DFT results

SnPbSeTe [R3m] by DFT-LDA (remark: doubtful: the gap is so narrow that the bands may be crossed or inverted) -> calculated band gap 0.10 eV